Calculated properties

| Formula | Space group | Functional | Remark | Result |
|---|---|---|---|---|
| Co2ZnSi | P4/mmm, tetragonal | r²SCAN | - | cell volume 43.60 Å³; number of formula units Z 1 |
| CsRb3Li2In2Cl12 | R3m, rhombohedral | r²SCAN | - | unit cell volume (hexagonal axes, 60 atoms) 1623 Å³ |
| Zr2GeN4 | Cmce | r²SCAN | - | conventional cell volume 718.5 Å³; number of atoms in the cell 56; volume per atom 12.83 Å³ |
| cubic BaSnO3 | - | N12 | - | cell volume V (5 atoms) 69.58 Å³ |
| TiAgAl2 | P4/mmm, tetragonal | PET-OMAD-S (machine-learned potential) | - | volume of the conventional unit cell (Z = 1) 62.90 Å³ |
| NiPtAu2 | R3m, rhombohedral | r²SCAN | - | cell volume V (hexagonal axes) 186.5 Å³; number of formula units Z 3 |
| HfTiTa2Si4 | Pmmm, orthorhombic | HSE06 | - | volume of the unit cell 126.2 Å³; number of atoms in the cell 8; volume per atom 15.78 Å³ |
| Mo2Pd3 | I4/mmm, tetragonal | MEAM (force field) | doubtful: it relaxed to a cell whose proportions differ from the given one's by over 8% | unit-cell volume (10 atoms) 149.7 Å³; volume per atom 14.97 Å³ |
| Mo6GaGe | Pm-3 | r²SCAN | - | unit cell volume (Z = 1) 120.3 Å³ |
| Au4In7Pd | P-43m, cubic | r²SCAN | - | volume of the unit cell 274.3 Å³; number of formula units Z 1 |
| Ga2AlAs3 | P-3m1, trigonal | MS1 | - | unit cell volume (Z = 1) 111.8 Å³; volume per atom 18.63 Å³ |
| Nb3AsSe3 | P6_3/m, hexagonal | r2SCAN+rVV10 | - | unit cell volume (14 atoms) 300.7 Å³ |
| CsRbH4P2 | Pm, monoclinic | GGA-PBEsol | - | conventional cell volume 188.3 Å³; number of formula units Z 1; volume per atom 23.54 Å³ |
| OsO4 | C2/c | PET-OMATPES (a learned potential that was trained on r2SCAN), at its own relaxed structure and not DFT's | - | conventional cell volume 320.0 Å³; number of atoms in the cell 20; volume per atom 16.00 Å³ |
| Y3GeTaCl5 | P1, triclinic | r2SCAN+rVV10 | - | unit-cell volume 1627 Å³; number of atoms in the cell 60 |
| La3Al2Ge2 | Immm, orthorhombic | GGA-PBE | - | volume of the conventional unit cell (Z = 2) 367.9 Å³ |